Calculated properties

We ran AM05 on Cd2Hg4SeS5 in Cm (remark: doubtful: the gap is so narrow that the bands may be inverted) and found that its effective mass of electrons is 0.03 m0.
When KNaZn₃O₄ in Cm ((001) in-plane biaxial strain of +2.25%, no out-of-plane cell relaxation) is calculated with r²SCAN, the effective mass of electrons is 0.28 m0.
When Bi₂Te₂O₇ in C2/m is calculated with r2SCAN+rVV10 (remark: doubtful), the effective mass of electrons is 0.71 m0.
We ran r²SCAN on Cs₂K₃TlF₆ in C2/m and found that its effective mass of electrons is 1.20 m0.
We ran r2SCAN+rVV10 on YIn₃Se₆ in P2₁/m and found that its effective mass of electrons is 0.13 m0.
When SrCaIn₄O₈ in F-43m is calculated with MGGAC, the effective mass of electrons is 0.31 m0.
We ran r2SCAN+rVV10 on NbBrCl₃ in C2/m and found that its effective mass of electrons is 2.70 m0.
We ran LDA on Be₂PN₃ in Cmc2₁ and found that its effective mass of electrons is 0.56 m0.
When Mg₂VBr₆ in P-31m is calculated with r2SCAN+U+rVV10, the effective mass of electrons is 5.60 m0.
When SrSbTeO6 in P-31c is calculated with r²SCAN, the effective mass of electrons is 1.20 m0.
When Al5P2As3 in Imm2 is calculated with r2SCAN+D3(BJ) (remark: doubtful), the effective mass of electrons is 0.32 m0.
We ran PBEsol on BaZnBiH in P3m1 and found that its effective mass of electrons is 0.04 m0.
We ran r2SCAN+D3(BJ)-ATM on CsScS₂ in P6₃/mmc and found that its effective mass of electrons is 0.57 m0.
When K₃Tl₂AcO₆ in C2/m is calculated with r²SCAN, the effective mass of electrons is 0.38 m0.
When RbAgHfF₆ in P312 is calculated with EV93, the effective mass of electrons is 0.70 m0.
When Mg4MnSe5 in C2/m is calculated with r²SCAN, the effective mass of electrons is 0.33 m0.